DFT results

- C4H12Co2N2O8P2 (space group P-1): r2SCAN+U+rVV10 hole density of states mass 15 m_e, effective density of valence states at 300 K 1.4e+21 per cm³, distance to the next valence band of its spin 0.01 eV
- TbDyI$_6$ (space group C2, No. 5): r2SCAN+rVV10 hole density of states mass 2.5 m_e, effective density of valence states at 300 K 9.9e+19 per cm³, distance to the next valence band 0.00 eV